Calculated properties

We ran DFT (PBE) on Fe2PtNi9 (P-3m1) and found that its unit-cell volume (12 atoms) is 138.3 Å³. We ran DFT (PBEsol) on monoclinic AgGa2S3Br (Cm, no. 8) and found that its unit cell volume (Z = 2) is 328.2 Å³ and its volume per atom is 23.44 Å³. When Pb4SnSe2Te3 (Imm2) is calculated with PET-OMat-S (machine-learned potential), the conventional cell volume (20 atoms) is 656.9 Å³ and the volume per atom is 32.85 Å³. We ran r²SCAN+rVV10 on orthorhombic Li2MgF4 (Pbam, no. 55) and found that its unit cell volume is 134.0 Å³ and its number of formula units Z is 2. We ran r2SCAN meta-GGA on chromatite (CaCrO4) and found that its unit cell volume is 326.9 Å³, its number of atoms in the cell is 24 and its volume per atom is 13.62 Å³. We ran optB88-vdW on rhombohedral AgInSe2 (R-3m, no. 166) and found that its volume of the conventional unit cell (hexagonal axes, 12 atoms) is 281.0 Å³. When orthorhombic ZrVZn (Imma, no. 74) is calculated with DFT (PBE), the cell volume V (Z = 4) is 202.3 Å³. We ran r2SCAN meta-GGA on orthorhombic PdAu3In (Cmcm, no. 63) and found that its volume of the unit cell (20 atoms) is 350.0 Å³ and its volume per atom is 17.50 Å³. When orthorhombic CsRb2VSe3S (Cmc21, no. 36) is calculated with r²SCAN+rVV10, the cell volume V is 1100 Å³, the number of atoms in the cell is 32 and the volume per atom is 34.36 Å³. When monoclinic Y2TaMoCSi2 (Cm, no. 8) is calculated with HSE12+SOC, the unit cell volume (Z = 2) is 250.8 Å³. We ran r2SCAN meta-GGA on In2Al2NAs3 (Pmm2) and found that its unit cell volume (Z = 1) is 173.3 Å³. We ran r2SCAN meta-GGA on Mg13Au2 (P-1) and found that its volume of the unit cell is 326.7 Å³ and its number of formula units Z is 1.